First-principles data

According to DFT (r2SCAN), A15 V3Ir (calculated at 600 K) has a cubic anharmonic force as a percentage of the harmonic force at classical thermal displacements of 13, a percentage contribution of four-phonon processes to the scattering of heat-carrying phonons of 7 and a coherences' conductivity κC as a percentage of total lattice thermal conductivity of 2.

At the DFT (r2SCAN) level, C40 TiSi2 [P6222] (at 600 K) shows a cubic anharmonic force as a percentage of the harmonic force at classical thermal displacements of 22, a percentage contribution of four-phonon processes to the scattering of heat-carrying phonons of 20 and a coherences' conductivity κC as a percentage of total lattice thermal conductivity of 5.

At the DFT (r2SCAN) level, NaY3SiS7 [P63, No. 173] (calculated at 600 K) shows a cubic anharmonic force as a percentage of the harmonic force at classical thermal displacements of 22, a percentage contribution of four-phonon processes to the scattering of heat-carrying phonons of 11 and a coherences' conductivity κC as a percentage of total lattice thermal conductivity of 32.

At the DFT (r2SCAN) level, MoN [P63/mmc] (at 300 K) shows a cubic anharmonic force as a percentage of the harmonic force at classical thermal displacements of 14, a percentage contribution of four-phonon processes to the scattering of heat-carrying phonons of 11 and a coherences' conductivity κC as a percentage of total lattice thermal conductivity of 1.

At the DFT (r2SCAN) level, KCuZrS3 [Cmcm, No. 63] (calculated at 300 K) shows a cubic anharmonic force as a percentage of the harmonic force at classical thermal displacements of 22, a percentage contribution of four-phonon processes to the scattering of heat-carrying phonons of 17 and a coherences' conductivity κC as a percentage of total lattice thermal conductivity of 8.

According to r2SCAN+rVV10, MnAl2Te4 [I-4, No. 82] (calculated at 300 K) has a cubic anharmonic force as a percentage of the harmonic force at classical thermal displacements of 19, a percentage contribution of four-phonon processes to the scattering of heat-carrying phonons of 10 and a coherences' conductivity κC as a percentage of total lattice thermal conductivity of 1.

At the DFT (r2SCAN) level, PdPtF6 [P21/c, No. 14] (calculated at 300 K) shows a cubic anharmonic force as a percentage of the harmonic force at classical thermal displacements of 17, a percentage contribution of four-phonon processes to the scattering of heat-carrying phonons of 15 and a coherences' conductivity κC as a percentage of total lattice thermal conductivity of 5.

At the DFT (r2SCAN) level, CdBe2Se3 [Fdd2, No. 43] (calculated at 600 K) shows a cubic anharmonic force as a percentage of the harmonic force at classical thermal displacements of 25, a percentage contribution of four-phonon processes to the scattering of heat-carrying phonons of 15 and a coherences' conductivity κC as a percentage of total lattice thermal conductivity of 10.

According to r2SCAN+U, NiGeF6 [R-3, No. 148] (calculated at 600 K) has a cubic anharmonic force as a percentage of the harmonic force at classical thermal displacements of 23, a percentage contribution of four-phonon processes to the scattering of heat-carrying phonons of 18 and a coherences' conductivity κC as a percentage of total lattice thermal conductivity of 11.

At the r2SCAN+rVV10 level, CdGaSbTe [R3m, No. 160] (calculated at 600 K) shows a cubic anharmonic force as a percentage of the harmonic force at classical thermal displacements of 28, a percentage contribution of four-phonon processes to the scattering of heat-carrying phonons of 33 and a coherences' conductivity κC as a percentage of total lattice thermal conductivity of 3.

According to DFT (r2SCAN), BaLa2WO7 [P21/c, No. 14] (calculated at 600 K) has a cubic anharmonic force as a percentage of the harmonic force at classical thermal displacements of 22, a percentage contribution of four-phonon processes to the scattering of heat-carrying phonons of 8 and a coherences' conductivity κC as a percentage of total lattice thermal conductivity of 43.

At the DFT (r2SCAN) level, Cu3Nb2O8 [P-1, No. 2] (calculated at 300 K) shows a cubic anharmonic force as a percentage of the harmonic force at classical thermal displacements of 16, a percentage contribution of four-phonon processes to the scattering of heat-carrying phonons of 15 and a coherences' conductivity κC as a percentage of total lattice thermal conductivity of 12.

At the r2SCAN+U level, FeSiP3O11 [R-3c, No. 167] (calculated at 300 K) shows a cubic anharmonic force as a percentage of the harmonic force at classical thermal displacements of 13, a percentage contribution of four-phonon processes to the scattering of heat-carrying phonons of 21 and a coherences' conductivity κC as a percentage of total lattice thermal conductivity of 17.

At the DFT (r2SCAN) level, Cu2FeSiS4 [I-42m, No. 121] (calculated at 300 K) shows a cubic anharmonic force as a percentage of the harmonic force at classical thermal displacements of 20, a percentage contribution of four-phonon processes to the scattering of heat-carrying phonons of 14 and a coherences' conductivity κC as a percentage of total lattice thermal conductivity of 2.

At the DFT (r2SCAN) level, Cd2P3I [C2/c] (at 300 K) shows a cubic anharmonic force as a percentage of the harmonic force at classical thermal displacements of 17, a percentage contribution of four-phonon processes to the scattering of heat-carrying phonons of 20 and a coherences' conductivity κC as a percentage of total lattice thermal conductivity of 4.

At the DFT (r2SCAN) level, AgFeCr4Se8 [F-43m] (at 300 K) shows a cubic anharmonic force as a percentage of the harmonic force at classical thermal displacements of 18, a percentage contribution of four-phonon processes to the scattering of heat-carrying phonons of 7 and a coherences' conductivity κC as a percentage of total lattice thermal conductivity of 3.

At the r2SCAN+rVV10 level, CsRbCa2Bi2 [P4mm] (at 600 K) shows a cubic anharmonic force as a percentage of the harmonic force at classical thermal displacements of 30, a percentage contribution of four-phonon processes to the scattering of heat-carrying phonons of 23 and a coherences' conductivity κC as a percentage of total lattice thermal conductivity of 9.

At the r2SCAN+rVV10 level, Cu2MoS4 [P-42m, No. 111] (calculated at 300 K) shows a cubic anharmonic force as a percentage of the harmonic force at classical thermal displacements of 17, a percentage contribution of four-phonon processes to the scattering of heat-carrying phonons of 9 and a coherences' conductivity κC as a percentage of total lattice thermal conductivity of 2.

According to DFT (r2SCAN), Ca2ScAlS5 [Cmc21, No. 36] (calculated at 600 K) has a cubic anharmonic force as a percentage of the harmonic force at classical thermal displacements of 26, a percentage contribution of four-phonon processes to the scattering of heat-carrying phonons of 22 and a coherences' conductivity κC as a percentage of total lattice thermal conductivity of 33.

At the r2SCAN+U level, MgFeP2O7 [P-1, No. 2] (calculated at 600 K) shows a cubic anharmonic force as a percentage of the harmonic force at classical thermal displacements of 19, a percentage contribution of four-phonon processes to the scattering of heat-carrying phonons of 16 and a coherences' conductivity κC as a percentage of total lattice thermal conductivity of 25.

According to DFT (r2SCAN), fluor-topaz (Al2SiO4F2) (calculated at 300 K) has a cubic anharmonic force as a percentage of the harmonic force at classical thermal displacements of 12, a percentage contribution of four-phonon processes to the scattering of heat-carrying phonons of 3 and a coherences' conductivity κC as a percentage of total lattice thermal conductivity of 3.

According to DFT (r2SCAN), ZnTiF6 [R-3, No. 148] (calculated at 300 K) has a cubic anharmonic force as a percentage of the harmonic force at classical thermal displacements of 19, a percentage contribution of four-phonon processes to the scattering of heat-carrying phonons of 16 and a coherences' conductivity κC as a percentage of total lattice thermal conductivity of 12.

According to r2SCAN+rVV10, Ba2La2Se5 [Cmce] (at 600 K) has a cubic anharmonic force as a percentage of the harmonic force at classical thermal displacements of 24, a percentage contribution of four-phonon processes to the scattering of heat-carrying phonons of 12 and a coherences' conductivity κC as a percentage of total lattice thermal conductivity of 30.

According to DFT (r2SCAN), NaPr(SeO4)2 [P-1, No. 2] (calculated at 300 K) has a cubic anharmonic force as a percentage of the harmonic force at classical thermal displacements of 15 and a coherences' conductivity κC as a percentage of total lattice thermal conductivity of 31.